Q: What does r2SCAN meta-GGA give for Rh$_{3}$Se$_{4}$ in P-1?
A: The second-order elastic constant C$_{24}$ is 24.0 GPa, the second-order elastic constant C$_{25}$ is 4.2 GPa, the second-order elastic constant C$_{26}$ is 5.0 GPa, the second-order elastic constant C$_{34}$ is 2.0 GPa, the second-order elastic constant C$_{35}$ is -21.7 GPa and the second-order elastic constant C$_{36}$ is 5.2 GPa.

Q: What does r2SCAN meta-GGA give for Ba4Ga3Si in Pmm2?
A: The second-order elastic constant C$_{44}$ is 14.8 GPa, the second-order elastic constant C$_{55}$ is 11.8 GPa and the second-order elastic constant C$_{66}$ is 25.3 GPa.

Q: What does r²SCAN+rVV10 give for La$_{6}$SnP$_{4}$ in Cmcm?
A: The second-order elastic constant C$_{11}$ is 104 GPa, the second-order elastic constant C$_{12}$ is 54.9 GPa, the second-order elastic constant C$_{13}$ is 40.0 GPa, the second-order elastic constant C$_{22}$ is 93.9 GPa, the second-order elastic constant C$_{23}$ is 44.8 GPa and the second-order elastic constant C$_{33}$ is 104 GPa.

Q: What does r2SCAN meta-GGA give for YZn$_{2}$Ga$_{2}$ in I4/mmm?
A: The second-order elastic constant C$_{11}$ is 160 GPa, the second-order elastic constant C$_{12}$ is 42.1 GPa, the second-order elastic constant C$_{13}$ is 57.1 GPa, the second-order elastic constant C$_{33}$ is 159 GPa, the second-order elastic constant C$_{44}$ is 63.4 GPa and the second-order elastic constant C$_{66}$ is 51.6 GPa.

Task: estimate the r2SCAN meta-GGA result for YBi2ScO6 in R3.
Answer: second-order elastic constant C$_{15}$ -8.2 GPa

Task: estimate the r2SCAN meta-GGA result for Ge$_{3}$As$_{4}$ in P-43m.
Answer: second-order elastic constant C$_{11}$ 91.4 GPa, second-order elastic constant C$_{12}$ 37.5 GPa and second-order elastic constant C$_{44}$ 43.0 GPa

Task: estimate the r2SCAN meta-GGA result for CaIrZnGa in C2/m.
Answer: second-order elastic constant C$_{46}$ 2.5 GPa

Task: estimate the r2SCAN meta-GGA result for CuSiF$_{6}$ in P-1.
Answer: second-order elastic constant C$_{24}$ -10.1 GPa, second-order elastic constant C$_{25}$ 7.7 GPa, second-order elastic constant C$_{26}$ -4.9 GPa, second-order elastic constant C$_{34}$ 21.9 GPa, second-order elastic constant C$_{35}$ -7.8 GPa and second-order elastic constant C$_{36}$ -2.3 GPa

Q: What does r2SCAN meta-GGA give for PdGe$_{2}$ in Pnnm?
A: The second-order elastic constant C$_{44}$ is 25.9 GPa, the second-order elastic constant C$_{55}$ is 71.7 GPa and the second-order elastic constant C$_{66}$ is 59.6 GPa.

Task: estimate the r2SCAN meta-GGA result for EuCo2As2 in I4/mmm.
Answer: second-order elastic constant C$_{11}$ 204 GPa, second-order elastic constant C$_{12}$ 32.4 GPa, second-order elastic constant C$_{13}$ 62.8 GPa, second-order elastic constant C$_{33}$ 91.9 GPa, second-order elastic constant C$_{44}$ 61.2 GPa and second-order elastic constant C$_{66}$ 57.7 GPa

Q: What does r2SCAN meta-GGA give for Y3ZnSi3 in Imm2?
A: The second-order elastic constant C$_{11}$ is 194 GPa, the second-order elastic constant C$_{12}$ is 60.1 GPa, the second-order elastic constant C$_{13}$ is 41.4 GPa, the second-order elastic constant C$_{22}$ is 143 GPa, the second-order elastic constant C$_{23}$ is 42.6 GPa and the second-order elastic constant C$_{33}$ is 200 GPa.

Q: What does r²SCAN+rVV10 give for Ba$_{6}$PdS$_{5}$ in C2/m?
A: The second-order elastic constant C$_{44}$ is 33.0 GPa, the second-order elastic constant C$_{55}$ is 33.0 GPa, the second-order elastic constant C$_{66}$ is 25.3 GPa, the second-order elastic constant C$_{15}$ is -10.9 GPa, the second-order elastic constant C$_{25}$ is 11.0 GPa and the second-order elastic constant C$_{35}$ is 0.0 GPa.